Simulation summary

Task: estimate the vdW-DF2 result for iron diboride (P6/mmm) (remark: doubtful: it relaxed to a cell whose proportions differ from the given one's by over 8%).
Answer: conventional cell volume 23.18 Å³ and number of atoms in the cell 3

Task: estimate the r²SCAN result for KScS₂ (R3̄m).
Answer: cell volume V (hexagonal axes, Z = 3) 276.7 Å³

Q: What does r2SCAN+U give for Ni₃Fe₂O₆ (C2/m)?
A: The volume of the unit cell is 218.7 Å³ and the number of atoms in the cell is 22.

Q: What does r2SCAN+U give for Mn₂HF₃ (P2₁/c)?
A: The unit cell volume is 302.2 Å³, the number of atoms in the cell is 24 and the volume per atom is 12.59 Å³.

Task: estimate the r²SCAN result for Ag₃Sn (I4/mmm).
Answer: volume of the unit cell (Z = 2) 151.2 Å³

Q: What does HISS give for Cr₄Cd₂CAs (P3̄m1) (remark: not the ground state; doubtful)?
A: The volume of the unit cell (Z = 1) is 106.6 Å³.

Task: estimate the EAM (force field) result for PtNiCu₃ (P3m1).
Answer: conventional cell volume 65.19 Å³, number of formula units Z 1 and volume per atom 13.04 Å³

Q: What does SevenNet-0 (machine-learned potential) give for Rh2Co3 (I4/mmm)?
A: The conventional cell volume is 121.9 Å³, the number of atoms in the cell is 10 and the volume per atom is 12.19 Å³.

Q: What does PBEsol give for BaSrZrSnO₆ (F4̄3m)?
A: The volume of the unit cell (40 atoms) is 563.2 Å³.

Q: What does r2SCAN+rVV10 give for PbPtBr₆ (R3̄)?
A: The volume of the unit cell (hexagonal axes, Z = 3) is 734.4 Å³.

Q: What does B3PW91 give for GeScGaTe4 (I-4)?
A: The cell volume (Z = 2) is 503.6 Å³.

Q: What does LDA give for Cd4SSe2Te (I-42m)?
A: The unit cell volume is 444.3 Å³ and the number of atoms in the cell is 16.